## ScAgNiSn (F4̄3m)
hybrid DFT (HSE06) results
theoretical energy band gap: 0.00 eV